First-principles data

Q: What does DFT-r2SCAN give for monoclinic Mg1 Pd1 Pt3 [P2_1/m]?
A: The NN Pt–Pt separation is 2.73 Å, the distance between the nearest magnesium and palladium atoms is 2.74 Å and the distance between the nearest magnesium and platinum atoms is 2.74 Å.